According to PET-OMAD-S (machine-learned potential), orthorhombic ordered BeSe0.5S0.5 in Cmmm has a B_0 of 79 GPa.
At the r2SCAN meta-GGA level, orthorhombic intermetallic TiNbPd4 in Pmmm (remark: metallic, and in good metals electrons carry most of the heat) shows an electronic thermal conductivity from the Wiedemann–Franz law at room temperature of 33 W/m-K, a Pugh's ductility index (B/G) of 3.31, a longitudinal sound velocity of 5.14 km s⁻¹, a speed of sound (transverse waves) of 2.39 km s⁻¹, an average sound velocity of 2.69 km s⁻¹, a T_D of 322 K and a minimum phonon thermal conductivity of 0.89 W/m-K.